First-principles data

According to HSE06, Cl on S's site in zinc-blende ZnS (F-43m) (remark: shallow levels aren't counted) has an only thermodynamically stable charge state of 1 e.
According to HSE06, beryllium in an interstitial position next to beryllium incorporated on the gallium sublattice in GaN (remark: shallow levels aren't counted) has an only thermodynamically stable charge state of 1 e.